formula	symmetry	case	functional	remark	result
tetragonal TiCrN	P4/nmm	-	r2SCAN	-	nearest neighbours (Cr–N) 1.96 Å; nearest neighbours (Ti–N) 2.06 Å
MgRh2Zn3	P21/m	-	r2SCAN	-	absorption of a small sphere in water (400 to 700 nm) 20 μm²/μm³; absorption of a small sphere in water (700 to 1350 nm) 5.5 μm²/μm³
Ba15PdHf16O48	Imm2	-	PBEsol	-	formation energy -3.3 eV/atom
orthorhombic ZnZr2N	Cmcm	-	r2SCAN	metallic, and in good metals electrons carry most of the heat	electronic thermal conductivity by Wiedemann Franz at 300 K 9.8 W/(m K); bulk over shear modulus 1.61; longitudinal sound speed 6.28 km/s; transverse sound speed 3.66 km/s; mean sound speed 4.06 km/s; Debye temperature 483 K; minimum lattice thermal conductivity 1.2 W/(m K)
triclinic Ti2HfCaO7	P-1	La_Ca defect, Wyckoff position 2i (0.25, 0.5, 0.5), at the chemical potential limit that most favours the defect	r2SCAN with HSE06 band edges	further charges may be stable	formation energy with Fermi level at valence band top (charge +1) -3.76 eV
MgCu14Ga	Amm2	-	r2SCAN	-	formation energy 0.0 eV/atom
monoclinic AgOCN	P2_1/m	-	HSE06	-	computed band gap 4.4 eV
cubic InAgNi4	F-43m	-	r2SCAN	-	bulk modulus 161 GPa
tetragonal AlZn2	I4/mmm	-	r2SCAN	-	field gradient Vzz (Zn) -0.55 ×10²¹ V/m²; field gradient's asymmetry (Zn) 0.00; quadrupole coupling size (Zn) 1.62 MHz; highest NQR line (Zn) 0.485 MHz; field gradient Vzz (Al) 0.65 ×10²¹ V/m²; field gradient's asymmetry (Al) 0.00
rhombohedral TaSe2H	R3m	-	r2SCAN+D3(BJ)	-	mean electron effective mass 0.57 m_e
MnPdGe2	P2/m	-	r2SCAN	-	net magnetic moment 0.0 μB/atom
tetragonal PtZr2Ge2	P4/mbm	-	optB88-vdW	doubtful: it includes the strain energy of another functional's geometry	formation energy -0.7 eV/atom
tetragonal Ga2BiS4	P4/nnc	O_S defect, at the defect's most favorable μ limit	r2SCAN with HSE06 band edges	further charges may be stable	formation energy with Fermi level in mid gap 0.69 eV
Li3CuF6	R3	-	PBEsol+DMFT	-	largest lasting moment of a d shell in the paramagnet 1.789 μB; largest instantaneous moment of a d shell 1.838 μB
orthorhombic MgLiNaCl4	Imma	-	r2SCAN	-	distance to the next valence band 0.00 eV
tetragonal Ga2In5N7	I-4m2	-	AK13	-	computed band gap 0.6 eV